Simulation summary

When Rb<sub>3</sub>NaPb<sub>2</sub>F<sub>9</sub> [P-3m1, #164] is calculated with DFT-r2SCAN, the PDOS(E<sub>F</sub>) of lead 6s orbitals per eV per atom of Pb is 0.70, the PDOS(E<sub>F</sub>) of lead 6p orbitals per eV per atom of Pb is 0.024 and the PDOS(E<sub>F</sub>) of fluorine 2p orbitals per eV per atom of F is 0.20. When Tl<sub>2</sub>Cu<sub>2</sub>GeTe<sub>4</sub> [Fmm2, #42] is calculated with r²SCAN+rVV10, the PDOS(E<sub>F</sub>) of tellurium 5p orbitals per eV per atom of Te is 0.022. We ran DFT-r2SCAN on Ca8InGa2 [Immm] and found that its PDOS(E<sub>F</sub>) of calcium 3d orbitals per eV per atom of Ca is 0.27, its PDOS(E<sub>F</sub>) of indium 5s orbitals per eV per atom of In is 0.004, its PDOS(E<sub>F</sub>) of indium 5p orbitals per eV per atom of In is 0.16, its PDOS(E<sub>F</sub>) of gallium 4s orbitals per eV per atom of Ga is 0.003 and its PDOS(E<sub>F</sub>) of gallium 4p orbitals per eV per atom of Ga is 0.15. When BaNi2Ge2 [I4/mmm] is calculated with DFT-r2SCAN, the PDOS(E<sub>F</sub>) of barium 5d orbitals per eV per atom of Ba is 0.32, the PDOS(E<sub>F</sub>) of nickel 3d orbitals per eV per atom of Ni is 0.55, the PDOS(E<sub>F</sub>) of germanium 4s orbitals per eV per atom of Ge is 0.044 and the PDOS(E<sub>F</sub>) of germanium 4p orbitals per eV per atom of Ge is 0.45. When MgPd<sub>12</sub>Ga<sub>3</sub> [P4/mmm, #123] is calculated with DFT-r2SCAN, the PDOS(E<sub>F</sub>) of palladium 4d orbitals per eV per atom of Pd is 0.91, the PDOS(E<sub>F</sub>) of gallium 4s orbitals per eV per atom of Ga is 0.21 and the PDOS(E<sub>F</sub>) of gallium 4p orbitals per eV per atom of Ga is 0.15. When CsPb<sub>2</sub>HgBr<sub>8</sub> [P-1, #2] is calculated with r²SCAN+rVV10, the PDOS(E<sub>F</sub>) of lead 6s orbitals per eV per atom of Pb is 0.001, the PDOS(E<sub>F</sub>) of lead 6p orbitals per eV per atom of Pb is 0.003, the PDOS(E<sub>F</sub>) of mercury 5d orbitals per eV per atom of Hg is 0.001 and the PDOS(E<sub>F</sub>) of bromine 4p orbitals per eV per atom of Br is 0.059. We ran DFT-r2SCAN on Pd2MnGa [I4/mmm] and found that its PDOS(E<sub>F</sub>) of palladium 4d orbitals per eV per atom of Pd is 0.27, its PDOS(E<sub>F</sub>) of manganese 3d orbitals per eV per atom of Mn is 0.21, its PDOS(E<sub>F</sub>) of gallium 4s orbitals per eV per atom of Ga is 0.053 and its PDOS(E<sub>F</sub>) of gallium 4p orbitals per eV per atom of Ga is 0.49. We ran DFT-r2SCAN on Mn<sub>2</sub>Co<sub>2</sub>Ni<sub>2</sub>InGa [P-4m2, #115] and found that its PDOS(E<sub>F</sub>) of gallium 4p orbitals per eV per atom of Ga is 0.20. We ran DFT-r2SCAN on Ti<sub>3</sub>NbIn<sub>2</sub> [P-3m1, #164] and found that its PDOS(E<sub>F</sub>) of titanium 3d orbitals per eV per atom of Ti is 1.06, its PDOS(E<sub>F</sub>) of niobium 4d orbitals per eV per atom of Nb is 0.55, its PDOS(E<sub>F</sub>) of indium 5s orbitals per eV per atom of In is 0.006 and its PDOS(E<sub>F</sub>) of indium 5p orbitals per eV per atom of In is 0.12. We ran DFT-r2SCAN on CaCuAuGa<sub>2</sub> [I-4m2, #119] and found that its PDOS(E<sub>F</sub>) of calcium 3d orbitals per eV per atom of Ca is 0.42, its PDOS(E<sub>F</sub>) of copper 3d orbitals per eV per atom of Cu is 0.13, its PDOS(E<sub>F</sub>) of gold 5d orbitals per eV per atom of Au is 0.12, its PDOS(E<sub>F</sub>) of gallium 4s orbitals per eV per atom of Ga is 0.059 and its PDOS(E<sub>F</sub>) of gallium 4p orbitals per eV per atom of Ga is 0.54. We ran DFT-r2SCAN on LaCuZn [C2/m, #12] and found that its PDOS(E<sub>F</sub>) of lanthanum 5d orbitals per eV per atom of La is 0.92, its PDOS(E<sub>F</sub>) of lanthanum 4f orbitals per eV per atom of La is 0.11, its PDOS(E<sub>F</sub>) of copper 3d orbitals per eV per atom of Cu is 0.075 and its PDOS(E<sub>F</sub>) of zinc 3d orbitals per eV per atom of Zn is 0.008. We ran DFT-r2SCAN on La3Zn2In [Cmmm] and found that its PDOS(E<sub>F</sub>) of lanthanum 5d orbitals per eV per atom of La is 1.52, its PDOS(E<sub>F</sub>) of lanthanum 4f orbitals per eV per atom of La is 0.16, its PDOS(E<sub>F</sub>) of zinc 3d orbitals per eV per atom of Zn is 0.018, its PDOS(E<sub>F</sub>) of indium 5s orbitals per eV per atom of In is 0.042 and its PDOS(E<sub>F</sub>) of indium 5p orbitals per eV per atom of In is 0.91. We ran DFT-r2SCAN on ZrRuSn [P-62m, #189] and found that its PDOS(E<sub>F</sub>) of zirconium 4d orbitals per eV per atom of Zr is 0.25, its PDOS(E<sub>F</sub>) of ruthenium 4d orbitals per eV per atom of Ru is 0.53, its PDOS(E<sub>F</sub>) of tin 5s orbitals per eV per atom of Sn is 0.013 and its PDOS(E<sub>F</sub>) of tin 5p orbitals per eV per atom of Sn is 0.20. When Hf<sub>2</sub>NbGa<sub>2</sub> [P4/mbm, #127] is calculated with DFT-r2SCAN, the PDOS(E<sub>F</sub>) of hafnium 5d orbitals per eV per atom of Hf is 0.75, the PDOS(E<sub>F</sub>) of niobium 4d orbitals per eV per atom of Nb is 1.48, the PDOS(E<sub>F</sub>) of gallium 4s orbitals per eV per atom of Ga is 0.005 and the PDOS(E<sub>F</sub>) of gallium 4p orbitals per eV per atom of Ga is 0.14. We ran DFT-r2SCAN on Ni2RhIr [I-4m2] and found that its PDOS(E<sub>F</sub>) of nickel 3d orbitals per eV per atom of Ni is 1.09, its PDOS(E<sub>F</sub>) of rhodium 4d orbitals per eV per atom of Rh is 1.00 and its PDOS(E<sub>F</sub>) of iridium 5d orbitals per eV per atom of Ir is 1.14. We ran DFT-r2SCAN on Y<sub>3</sub>Ag<sub>4</sub>Al<sub>2</sub> [C2/m, #12] and found that its PDOS(E<sub>F</sub>) of yttrium 4d orbitals per eV per atom of Y is 0.89, its PDOS(E<sub>F</sub>) of silver 4d orbitals per eV per atom of Ag is 0.065 and its PDOS(E<sub>F</sub>) of aluminum 3p orbitals per eV per atom of Al is 0.69. We ran DFT-r2SCAN on Y<sub>2</sub>Pd<sub>5</sub>Cu<sub>5</sub> [Pmmm, #47] and found that its PDOS(E<sub>F</sub>) of yttrium 4d orbitals per eV per atom of Y is 0.50, its PDOS(E<sub>F</sub>) of palladium 4d orbitals per eV per atom of Pd is 0.18 and its PDOS(E<sub>F</sub>) of copper 3d orbitals per eV per atom of Cu is 0.092. When La2Ir5B4 [Fmmm] is calculated with DFT-r2SCAN, the PDOS(E<sub>F</sub>) of lanthanum 5d orbitals per eV per atom of La is 0.47, the PDOS(E<sub>F</sub>) of lanthanum 4f orbitals per eV per atom of La is 0.098, the PDOS(E<sub>F</sub>) of iridium 5d orbitals per eV per atom of Ir is 0.20 and the PDOS(E<sub>F</sub>) of boron 2p orbitals per eV per atom of B is 0.12. We ran r²SCAN+rVV10 on USb<sub>2</sub> [P4/nmm, #129] and found that its PDOS(E<sub>F</sub>) of uranium 6d orbitals per eV per atom of U is 0.14, its PDOS(E<sub>F</sub>) of uranium 5f orbitals per eV per atom of U is 1.05, its PDOS(E<sub>F</sub>) of antimony 5s orbitals per eV per atom of Sb is 0.026 and its PDOS(E<sub>F</sub>) of antimony 5p orbitals per eV per atom of Sb is 0.22. When MgRh6Zn5 [Immm] is calculated with DFT-r2SCAN, the PDOS(E<sub>F</sub>) of rhodium 4d orbitals per eV per atom of Rh is 0.74 and the PDOS(E<sub>F</sub>) of zinc 3d orbitals per eV per atom of Zn is 0.025. When La2MgGa7 [P-4m2] is calculated with DFT-r2SCAN, the PDOS(E<sub>F</sub>) of lanthanum 5d orbitals per eV per atom of La is 0.88, the PDOS(E<sub>F</sub>) of lanthanum 4f orbitals per eV per atom of La is 0.19, the PDOS(E<sub>F</sub>) of gallium 4s orbitals per eV per atom of Ga is 0.10 and the PDOS(E<sub>F</sub>) of gallium 4p orbitals per eV per atom of Ga is 0.24. We ran DFT-r2SCAN on NaAg<sub>2</sub>ZnF<sub>6</sub> [P2<sub>1</sub>/c, #14] and found that its PDOS(E<sub>F</sub>) of silver 4d orbitals per eV per atom of Ag is 0.56, its PDOS(E<sub>F</sub>) of zinc 3d orbitals per eV per atom of Zn is 0.009 and its PDOS(E<sub>F</sub>) of fluorine 2p orbitals per eV per atom of F is 0.085. We ran DFT-r2SCAN on La<sub>2</sub>Pd<sub>6</sub>Zn [P-3m1, #164] and found that its PDOS(E<sub>F</sub>) of lanthanum 5d orbitals per eV per atom of La is 0.34, its PDOS(E<sub>F</sub>) of lanthanum 4f orbitals per eV per atom of La is 0.036, its PDOS(E<sub>F</sub>) of palladium 4d orbitals per eV per atom of Pd is 0.085 and its PDOS(E<sub>F</sub>) of zinc 3d orbitals per eV per atom of Zn is 0.008. When Y<sub>3</sub>Mg<sub>3</sub>Ag<sub>2</sub> [P-62m, #189] is calculated with DFT-r2SCAN, the PDOS(E<sub>F</sub>) of yttrium 4d orbitals per eV per atom of Y is 1.45 and the PDOS(E<sub>F</sub>) of silver 4d orbitals per eV per atom of Ag is 0.052.